First-principles data

r²SCAN predicts that Er3PdGe3 (space group C2/m) (remark: 4f moments left out) has a magnetic moment of 0.0 μB/atom. r2SCAN+U predicts that Cu3PdO4 (space group Pmmm) has a magnetic moment of 0.0 μB/atom. r2SCAN+rVV10 predicts that trigonal ordered Cd0.75Zn0.25Te (space group P3m1) has a magnetic moment of 0.0 μB/atom. r2SCAN+rVV10 gives orthorhombic CrCuK2S4 (space group Fddd) a magnetic moment of 0.1 μB/atom. r2SCAN+rVV10 predicts that monoclinic NpPbCs2S4 (space group P2/m) has a magnetic moment of 0.0 μB/atom. r²SCAN gives monoclinic AgS2O6F2 (space group P2_1/c) a magnetic moment of 0.1 μB/atom. r²SCAN predicts that Ti2VMo2 (space group R-3m) has a magnetic moment of 0.1 μB/atom. vdW-DF3-opt2 predicts that CsIrP (space group P4/nmm) has a magnetic moment of 0.0 μB/atom. r2SCAN+U predicts that monoclinic Pd2CuK3F9 (space group C2/m) has a magnetic moment of 0.0 μB/atom. r2SCAN+rVV10 gives orthorhombic GaLaTe3 (space group Cmcm) a magnetic moment of 0.0 μB/atom. r2SCAN+rVV10 gives orthorhombic Tl3NaS2 (space group Pmc2_1) a magnetic moment of 0.0 μB/atom. r2SCAN+U predicts that monoclinic FeNaP2O6F2 (space group P2_1/c) has a magnetic moment of 0.0 μB/atom. rev-vdW-DF2 gives trigonal MoSeS (space group P-3m1) a magnetic moment of 0.0 μB/atom. r2SCAN+rVV10 gives triclinic TeSe (space group P1) a magnetic moment of 0.0 μB/atom. r2SCAN+U predicts that KCuPO4·H2O (space group P21/c) has a magnetic moment of 0.0 μB/atom. r2SCAN+rVV10 gives 2H-GaS a magnetic moment of 0.0 μB/atom. r²SCAN gives Y6Zn2Sn (space group Immm) a magnetic moment of 0.0 μB/atom. BEEF-vdW predicts that tetragonal CoCu7 (space group I4/mmm) has a magnetic moment of 0.0 μB/atom. r2SCAN+U gives Ca8La8Mn7Fe8NbO48 (space group P1) a magnetic moment of 0.7 μB/atom. r2SCAN+U gives triclinic CrFeLi4O6 (space group P1) a magnetic moment of 0.0 μB/atom. r2SCAN+rVV10 predicts that cubic Co4NiCu (space group F-43m) (with the lattice vectors of TiNiCo4) has a magnetic moment of 1.4 μB/atom. r²SCAN gives rhombohedral Ni4Ti3Mg (space group R-3m) a magnetic moment of 0.0 μB/atom. HSE06+D3 predicts that rhombohedral CdK4As2 (space group R-3m) has a magnetic moment of 0.0 μB/atom. r²SCAN gives tetragonal ZnAu3V2 (space group P4/mmm) a magnetic moment of 0.0 μB/atom. r2SCAN+rVV10 gives MgBe4Se5 (space group P21) a magnetic moment of 0.0 μB/atom. HSE06 gives hexagonal CrW4NbN6 (space group P-6m2) (moments aligned ferromagnetically) a magnetic moment of 0.4 μB/atom. SOGGA gives Mn2FeCoAl8 (space group I4/mmm) a magnetic moment of 0.2 μB/atom. HSE06 predicts that monoclinic FeC2N2S2 (space group C2/m) (uniaxially strained by -0.75% along [100]) (remark: not the ground state) has a magnetic moment of 0.6 μB/atom. r²SCAN gives PtFe6Ni7 (space group P4/mmm) a magnetic moment of 1.6 μB/atom. r2SCAN+U gives Cs3NpF7 (space group Cm) a magnetic moment of 0.3 μB/atom. PBEsol gives tetragonal Pd5MnMg4 (space group P4/mmm) (remark: not the ground state) a magnetic moment of 0.4 μB/atom. r²SCAN gives monoclinic RhCoV2Ge2 (space group Pm) a magnetic moment of 0.0 μB/atom.